DFT results

Q: What does r2SCAN with HSE06 band edges give for H at an interstitial site in ZnP2S6 (space group #15)?
A: The E(+/-) - E_VBM is 1.36 eV and the E_CBM - E(+/-) is 1.68 eV.

Q: What does hybrid DFT (HSE06) give for C on the O site in β-magnesium sulphate (Wyckoff 8d, x = 0.12, y = 0.07, z = 0.34)?
A: The E(2+/+) - E_VBM is 2.64 eV, the E_CBM - E(2+/+) is 5.21 eV, the E(+/0) - E_VBM is 3.40 eV, the donor ionization energy (+/0) is 4.44 eV, the acceptor ionization energy (0/-) is 4.64 eV and the E_CBM - E(0/-) is 3.20 eV.